tetragonal CuNiPuO6 (P42nm) | r2SCAN+U | magnetic moment: 1.00 μB/formula unit
Au2HgSn3 (P63/mcm) | r2SCAN+rVV10 | total magnetic moment per formula unit: 0.00 μB